We ran r²SCAN+rVV10 on Y4CBi2 [I4/mmm] and found that its calculated band gap is 0.00 eV.
When Ni6Cu5In [P2/m, #10] is calculated with DFT (r2SCAN), the atomic volume is 11.6 Å3/atom.
When the nitrogen vacancy in Al14Si3N18 [P3m1, #156] is calculated with the study of a defect in HSE06 (on r²SCAN's structures), the E_C − E_D (HSE06) is 1.55 eV, the acceptor transition level of the defect above the valence band maximum (HSE06) is 3.43 eV and the HSE06 energy separation between the deepest anion vacancy level and the nearer band edge is 1.55 eV.
When RbHfF5 [Cmce, #64] is calculated with DFT (r2SCAN), the elastic stiffness C11 is 76.9 GPa, the elastic stiffness C12 is 24.8 GPa, the elastic stiffness C13 is 23.4 GPa, the elastic stiffness C22 is 135 GPa, the elastic stiffness C23 is 58.4 GPa and the elastic stiffness C33 is 138 GPa.
We ran DFT (r2SCAN) on CrPd6Bi [P4/mmm, #123] and found that its product of resistivity and electron mean free path along the least favourable axis is 20.3 ×10⁻¹⁶ Ω m².
We ran DFT (r2SCAN) on NbZn16 [Cmcm, #63] and found that its E_form is -0.06 eV atom⁻¹.
We ran r²SCAN+U on the CaFeGaO4 (110) surface [Cmcm, #63] (top layer half a layer of Ca, then 2 O) and found that its perpendicular relaxation of the outermost calcium atoms away from the slab's central plane is -0.48 Å.
When C14H12CoN4O5 [C2/m, #12] is calculated with r²SCAN+rVV10, the site-projected magnetic moment of Co is 2.53 μB.
When AgPb2NpS5 [Cmc2_1, #36] is calculated with r²SCAN+rVV10, the spontaneous magnetization is 0.11 T.
We ran r²SCAN+rVV10 with HSE06 band edges on Fd-3m Si(100) on P63mc ZnO(11-20) and found that its hole barrier from Si into ZnO is 2.27 eV and its electron barrier from ZnO into Si is 0.865 eV. Experiment gives the interface of ZnO with Si a valence band offset of 3.37 eV (Si's edge is the higher, film, B-doped hydrogenated microcrystalline Si on Al-doped ZnO, corrected for band bending, hard X-ray photoelectron spectroscopy).
When CsDyGeI6 [P312, #149] is calculated with r²SCAN+rVV10, the VB1–VB2 splitting is 0.41 eV.
We ran r²SCAN with HSE06 band edges on strontium on the lanthanum site in strontium lanthanum gallate [I4mm, #107] and found that its trap level E_t − E_v (0/-1) is 0.84 eV and its trap depth E_c − E_t (0/-1) is 3.94 eV.
When Sr2Pt3LiAs4 [P-4m2, #115] is calculated with vdW-DF-C09, the calculated band gap is 0.00 eV.
When the Nb4Fe2N (100) surface [Fd-3m, #227] (top layer half a layer of Nb, then Nb) is calculated with DFT (r2SCAN), the work function φ is 3.44 eV.
When a substitutional fluorine impurity at the oxygen site in gallium orthoniobate [C2/m, #12] (on the 4i (0.14, 0, 0.02) site) is calculated with r²SCAN with HSE06 band edges (remark: further charges may be stable), the unpaired electron count at charge +1 is 0.00 and the unpaired electron count at charge 0 is 1.
When MgTe [R-3m] is calculated with r²SCAN+rVV10 (remark: elastically unstable), the elastic stiffness C11 is 48.6 GPa, the elastic stiffness C12 is 26.5 GPa, the elastic stiffness C13 is 2.5 GPa, the elastic stiffness C33 is 16.8 GPa, the elastic stiffness C44 is -2.5 GPa and the elastic stiffness C14 is -0.5 GPa.
We ran DFT (r2SCAN) on AgCu(SO4)2 [C2/m, #12] and found that its volume dependence of the magnetic moment, ∂ln m/∂ln V is 0.13 and its modulus of hydrostatic compression is 54.2 GPa.
When Al3GaGe2O10 [Pnn2, #34] is calculated with LAK (remark: doubtful: it includes the strain energy of another functional's geometry), the E_form is -2.63 eV atom⁻¹.
We ran DFT (r2SCAN) on BaAg2O2 [I4_1/amd, #141] and found that its root mean square atomic displacement (Ag, ∥ c, 298 K) is 0.138 Å, its u_rms of Ag perpendicular to c at 298 K is 0.126 Å, its root mean square atomic displacement (Ba, ∥ c, 298 K) is 0.091 Å, its u_rms of Ba perpendicular to c at 298 K is 0.118 Å, its root mean square atomic displacement (O, ∥ c, 298 K) is 0.100 Å and its u_rms of O perpendicular to c at 298 K is 0.151 Å.
When Li2La6Y2Si6O24(O2) [P-1, #2] is calculated with hybrid DFT (HSE06), the calculated lowest direct bandgap is 5.08 eV and the calculated E_g (with SOC) is 4.98 eV.
We ran MACE-MPA-0 (machine-learned potential) on TaNbV4 [F-43m] and found that its lowest q = 0 optical phonon frequency ν_opt (minus sign if imaginary) is 144.2 cm-1.
We ran r²SCAN+rVV10 on CsSb2S4 [P-1, #2] and found that its elastic stiffness C24 is 4.1 GPa, its elastic stiffness C25 is 2.1 GPa, its elastic stiffness C26 is -2.3 GPa, its elastic stiffness C34 is -8.1 GPa, its elastic stiffness C35 is 7.5 GPa and its elastic stiffness C36 is 1.1 GPa.
When PtAgCu2 [P2/m, #10] is calculated with DFT-LDA, the E_form is 0.03 eV atom⁻¹.
We ran DFT (r2SCAN) on Mg30CdZnO32 [P4/mmm, #123] and found that its modulus of rigidity is 127 GPa, its Young modulus is 303 GPa, its Poisson's ratio ν is 0.20, its mass per unit volume is 3.90 g/cm³, its modulus of hydrostatic compression is 167 GPa and its universal anisotropy is 0.17.
When Yb3Ir4Ge13 [Pm-3n, #223] is calculated with DFT (r2SCAN), the Yb-5d N(E_F) per eV per Yb atom is 0.24, the Yb-4f N(E_F) per eV per Yb atom is 1.39, the Ir-5d N(E_F) per eV per Ir atom is 0.27, the Ge-4s N(E_F) per eV per Ge atom is 0.055 and the Ge-4p N(E_F) per eV per Ge atom is 0.32.
When RbYTe4 [P4/nbm, #125] is calculated with r²SCAN+rVV10, the E_above_hull is 0.0 meV atom⁻¹, the cohesive energy E_c is 3.64 eV atom⁻¹, the mass per unit volume is 5.41 g/cm³ and the heat of formation with spin-orbit effects included is -1.105 eV atom⁻¹.
We ran DD-RSH-CAM on Ga7AlS8 [P3m1, #156] (+1% [11-20] uniaxial strain) and found that its calculated min. direct gap is 3.168 eV.
We ran r²SCAN with HSE06's shift on non-crystalline Al-Si-Ca-O-N (cation ratio Al:Si:Ca = 67:21:12, N/(N+O) = 0.24) (remark: a learned potential made the glass) and found that its calculated Tauc band gap is 5.181 eV and its index of refraction at 633 nm is 1.751.
When the monazite-type calcium selenate (001) surface is calculated with DFT (r2SCAN), the specific surface energy is 0.42 J m⁻².
When an ErMg(111) contact on calcium magnesium nitride (0001) is calculated with r²SCAN+rVV10 with HSE06 band edges (remark: this method failed a lab check: a barrier's change between two metals on one substrate; 4f levels left out), the n-SBH is 1.27 eV and the p-SBH is 2.03 eV.
When K2Na3P3O10 [C2/c] is calculated with DFT (r2SCAN), the calculated lowest direct bandgap is 5.23 eV.
We ran M06 on Cd substituting for Zn in ZnIn2S2Se2 [P1] (1 in 5) and found that its calculated largest spacing between adjacent energy levels near the Fermi level is 2.629 eV and its calculated energy gap between occupied and unoccupied states is 2.629 eV.